Computed values

CaLaPdCu in Pm; optB88-vdW; cell volume 96.13 Å³; number of atoms in the cell 4
intermetallic Ta$_4$Nb$_3$ in No. 166; r²SCAN; cell volume (hexagonal axes) 378.5 Å³; number of formula units Z 3
TlAuS$_2$ (thallium gold sulfide) in No. 100; r²SCAN; cell volume (8 atoms) 203.2 Å³; volume per atom 25.40 Å³
Nb$_3$WC$_2$N$_2$ in No. 156; SCAN; cell volume 85.11 Å³; number of atoms in the cell 8
TiCuGeSi in No. 129; CHGNet 0.3.0 (machine-learned potential); cell volume (8 atoms) 116.0 Å³
EuBe$_3$Al$_2$O$_7$ (europium beryllium aluminum oxide) in No. 8; r²SCAN; cell volume 243.6 Å³; number of formula units Z 2
ZrCoGe in P4/nmm; SevenNet-0 (machine-learned potential); cell volume (Z = 2) 95.18 Å³
Rb$_3$PuO$_4$ (rubidium plutonium oxide) in No. 13; r²SCAN; cell volume 318.6 Å³; number of atoms in the cell 16; volume per atom 19.91 Å³
intermetallic ZrTiMoCu in No. 216; r2SCAN+D3(BJ)-ATM; cell volume 259.9 Å³; number of atoms in the cell 16
SnGe2Te3 in P1; GGA-PBE; cell volume 179.8 Å³; number of atoms in the cell 6
L21 Cu$_2$MnIn; MS2; cell volume 230.2 Å³; number of formula units Z 4
potassium iodate in No. 146; r²SCAN; cell volume (hexagonal axes) 1067 Å³; number of formula units Z 12; volume per atom 17.79 Å³
hafnium monosilicide in No. 141; r²SCAN; cell volume 270.1 Å³; number of formula units Z 8; volume per atom 16.88 Å³
Zr$_6$C$_5$O in No. 12; HSE; cell volume 305.8 Å³; number of atoms in the cell 24; volume per atom 12.74 Å³
CsRbSnClI$_5$ in No. 44; MACE-MPA-0 (machine-learned potential); cell volume 821.6 Å³; number of formula units Z 2; volume per atom 45.65 Å³
AgHg$_2$AlSe$_4$ (silver mercury aluminum selenide) in No. 121; r2SCAN+rVV10; cell volume 425.1 Å³; number of atoms in the cell 16
BaTi$_2$As$_2$O in No. 123; r²SCAN; cell volume 120.9 Å³; number of atoms in the cell 6; volume per atom 20.15 Å³
YGaO3 in R32; MACE-MPA-0 (machine-learned potential); cell volume (hexagonal axes, 30 atoms) 374.2 Å³; volume per atom 12.47 Å³
Zn$_4$Bi$_2$IBr in No. 82; r²SCAN; cell volume (16 atoms) 500.5 Å³; volume per atom 31.28 Å³
LiBaAs (lithium barium arsenide) in No. 187; r2SCAN+rVV10; cell volume 80.37 Å³; number of atoms in the cell 3
Ga$_4$AsPSb$_2$ in No. 2; MACE-MPA-0 (machine-learned potential); cell volume (8 atoms) 167.1 Å³
ZrPtS$_2$Se$_2$ in No. 10; rev-vdW-DF2; cell volume (Z = 1) 133.3 Å³
La5RuSe4 in I4/m; PET-OMat-S (machine-learned potential); cell volume 570.9 Å³; number of atoms in the cell 20; volume per atom 28.55 Å³
intermetallic Ti$_5$WCu$_4$ in No. 123; MACE-MPA-0 (machine-learned potential); cell volume (10 atoms) 149.0 Å³
K$_2$Li$_2$HfTe$_4$ (potassium lithium hafnium telluride) in No. 21; PET-OMat-S+D3(BJ) (machine-learned potential); cell volume (Z = 2) 578.1 Å³
HfTi2GeO8 in Pmmm; PET-MAD-S 1.6 (machine-learned potential); cell volume (Z = 1) 128.9 Å³
PtTeSe in No. 164; r2SCAN+D4; cell volume (6 atoms) 140.2 Å³
LiLaF$_4$ (lithium lanthanum fluoride) in No. 88; r²SCAN; cell volume 328.8 Å³; number of formula units Z 4
Mo$_2$P$_3$ (molybdenum phosphide) in No. 12; PET-OMat-S (machine-learned potential); cell volume (20 atoms) 314.2 Å³
BC$_2$N in No. 17; PW91; cell volume (Z = 2) 48.06 Å³
Ba3Ti2SnO9 in Cmmm; GGA-PBE; cell volume 405.8 Å³; number of atoms in the cell 30; volume per atom 13.53 Å³
AlB$_3$N$_4$ in No. 160; rVV10; cell volume (hexagonal axes) 237.9 Å³; number of atoms in the cell 24